Calculated properties

[DFT (r2SCAN)] Mn6FeZnN2 [P4/mmm]: unit-cell volume (Z = 1) = 121.5 Å³, volume per atom = 12.15 Å³
[DFT (r2SCAN)] GaAl4P2As3 [R3m]: unit-cell volume (hexagonal axes) = 655.6 Å³, number of atoms in the cell = 30, volume per atom = 21.85 Å³
[DFT-PBE] MgScCH [P4/mmm]: unit-cell volume (Z = 1) = 46.80 Å³
[MACE-MPA-0 (machine-learned potential)] Na2GeClBr3 [Immm]: unit-cell volume = 442.3 Å³, number of atoms in the cell = 14, volume per atom = 31.59 Å³
[hybrid DFT (HSE06)] Pb2Hg2S3Se [R-3m]: unit-cell volume (hexagonal axes) = 578.7 Å³, number of formula units Z = 3
[r²SCAN+rVV10] Na2Ti2As2O [I4/mmm]: unit-cell volume = 248.6 Å³, number of atoms in the cell = 14
[DFT (r2SCAN)] Tl2PbCuF6 [P-1]: unit-cell volume = 171.8 Å³, number of formula units Z = 1
[DFT-PBEsol] Cd2ZnSeSTe [Imm2]: unit-cell volume = 320.0 Å³, number of formula units Z = 2